Simulation summary

According to r2SCAN+U, MoO6Te (R-3, rhombohedral) has a unit cell volume (hexagonal axes) of 289.2 Å³, a number of atoms in the cell of 24 and a volume per atom of 12.05 Å³.
At the PET-OMat-S (machine-learned potential) level, the Fe-Al compound Fe4Al3 (I4/mmm, tetragonal) shows a unit cell volume of 175.3 Å³, a number of formula units Z of 2 and a volume per atom of 12.52 Å³.
At the PET-OMat-S (machine-learned potential) level, MnVP2 (Pmn21) shows a unit-cell volume (Z = 2) of 102.8 Å³ and a volume per atom of 12.85 Å³.
At the DFT-r2SCAN level, calcium lanthanum hafnium oxide (CaLa2HfO6) (R3, rhombohedral) shows a unit cell volume (hexagonal axes) of 445.2 Å³, a number of atoms in the cell of 30 and a volume per atom of 14.84 Å³.
At the DFT-PBEsol level, VMo6 (R-3m) shows a unit cell volume (hexagonal axes) of 314.4 Å³, a number of atoms in the cell of 21 and a volume per atom of 14.97 Å³.
According to DFT-PBEsol, lead(IV) sulfide (PbS2) (I4/mcm, tetragonal) has a cell volume (12 atoms) of 274.3 Å³.
At the PET-OMat-S (machine-learned potential) level, cesium yttrium zirconium oxide (CsYZr2O6) (P4/mmm, tetragonal) shows a unit cell volume (10 atoms) of 144.4 Å³ and a volume per atom of 14.44 Å³.
At the MACE-MPA-0 (machine-learned potential) level, LuAP (LuAlO3) (R3c, rhombohedral) shows a unit-cell volume (hexagonal axes) of 307.3 Å³ and a number of formula units Z of 6.